First-principles data

SnPtTe4 in P2/m
functional: GGA-PBE
cell volume: 176.8 Å³
number of atoms in the cell: 6

Au2Ag3 in R-3m
functional: optB88-vdW
unit cell volume (hexagonal axes, 15 atoms): 268.5 Å³

LuY7Ta24N48 in Cm
functional: r²SCANh
unit cell volume: 1803 Å³
number of atoms in the cell: 160
volume per atom: 11.27 Å³

double perovskite Sr2CaMoO6
functional: r²SCAN+rVV10
unit cell volume (Z = 2): 273.2 Å³

C8H7ClO2Ru in P-1
functional: r²SCAN+D3(BJ)
cell volume V (38 atoms): 438.9 Å³

Fe5ZnO8 in F-43m
functional: MACE-MPA-0 (machine-learned potential)
remark: not the ground state
conventional cell volume: 645.6 Å³
number of atoms in the cell: 56

MgCdZn5Se7 in R3m
functional: GGA-PBEsol
cell volume (hexagonal axes, Z = 3): 992.8 Å³

NpRh3Zn2 in P-3m1
functional: r²SCAN
unit cell volume (Z = 1): 92.70 Å³

Hg5S2Se2Te in R3m
functional: HISS
volume of the conventional unit cell (hexagonal axes): 855.4 Å³
number of formula units Z: 3
volume per atom: 28.51 Å³

MgCd2ZnTe4 in Pmm2
functional: HSE12
cell volume: 265.0 Å³
number of atoms in the cell: 8

Cr2Ge in I4/mcm
functional: r²SCAN
conventional cell volume (Z = 32): 1397 Å³

Mg2SnGeO6 in R3
functional: rigid-ion Morse (force field)
cell volume (hexagonal axes): 311.8 Å³
number of formula units Z: 3
volume per atom: 10.39 Å³

LaAl in Pm-3m
functional: GGA-PBEsol
volume of the unit cell: 52.83 Å³
number of formula units Z: 1
volume per atom: 26.41 Å³

RuCuAl4 in P4/mcc
functional: HSE
remark: doubtful
cell volume (12 atoms): 198.9 Å³

MnRu2P in Fm-3m
functional: r²SCAN
unit cell volume: 202.1 Å³
number of atoms in the cell: 16
volume per atom: 12.63 Å³

TaAuZn2 in Fm-3m
functional: HSEsol+SOC
conventional cell volume (16 atoms): 243.3 Å³
volume per atom: 15.21 Å³

Ca4Pd3Ag in Pmm2
functional: r²SCAN
unit-cell volume: 192.9 Å³
number of atoms in the cell: 8

CuCr5Se8 in F-43m
functional: GGA-PBEsol
cell volume (Z = 4): 1103 Å³

As2Se3 in C2/m
functional: PBE+D3(BJ)
unit cell volume (20 atoms): 457.8 Å³
volume per atom: 22.89 Å³

RbAg3Te2 in C2/m
functional: GGA-PBEsol
volume of the unit cell (Z = 2): 412.1 Å³

ZrGe8Si3Se24 in P1
functional: r²SCAN+rVV10
unit cell volume: 974.2 Å³
number of atoms in the cell: 36
volume per atom: 27.06 Å³

Ce2RuAl3 in R-3m
functional: GGA-PBE
cell volume (hexagonal axes): 351.7 Å³
number of atoms in the cell: 18
volume per atom: 19.54 Å³

RaSrEuSbO6 in C2/c
functional: r²SCAN
conventional cell volume: 609.6 Å³
number of atoms in the cell: 40

Ti8C5 in R-3m
functional: GFN1-xTB (tight binding)
unit cell volume (hexagonal axes, 39 atoms): 461.8 Å³
volume per atom: 11.84 Å³